We ran r²SCAN+rVV10 on La6SbAs3S2 in C2/m and found that its second-order elastic constant C$_{11}$ is 162 GPa, its second-order elastic constant C$_{12}$ is 25.4 GPa, its second-order elastic constant C$_{13}$ is 29.8 GPa, its second-order elastic constant C$_{22}$ is 127 GPa, its second-order elastic constant C$_{23}$ is 66.4 GPa and its second-order elastic constant C$_{33}$ is 120 GPa.
We ran MACE-MPA-0 (machine-learned potential) on AlB5N5Sb in P-6m2 (remark: doubtful: it includes the strain energy of another functional's geometry) and found that its ΔE$_f$ is 2.20 eV atom⁻¹.
When ScCuBaTe$_3$ in Cmcm, no. 63 is calculated with r²SCAN + SOC (remark: The undoped crystal's own electrons and holes change the coefficient by 10 μV/K or more up to 10¹⁹ per cm³ at 600 K and up to 10¹⁹ at 900 K, and the second set's often at heavier doping and lower temperature too. Those values hang on the gap, and on giving electrons and holes the same relaxation time. r2SCAN usually makes a gap too narrow. HSE06 gives these bands a gap of 0.60 eV), the thermoelectric power of the undoped crystal parallel to the a axis at 300 K is 88 μV K⁻¹, the thermoelectric power of the undoped crystal parallel to the a axis at 900 K is -29 μV K⁻¹, the undoped thermopower at 300 K with ∇T along b is 30 μV K⁻¹, the undoped thermopower at 600 K with ∇T along b is 20 μV K⁻¹ and the undoped thermopower at 900 K with ∇T along b is 44 μV K⁻¹.
We ran r²SCAN on MoTaLiO$_6$ in P$\bar{4}$2$_1$m, no. 113 and found that its self-trapping energy E$_{ST}$ for electrons is 0.57 eV, its electron polaron level depth (E$_{CBM}$ − ε$_{pol}$) is 1.41 eV and its energy gain from electron self-localization on a metal or metalloid atom is 0.57 eV.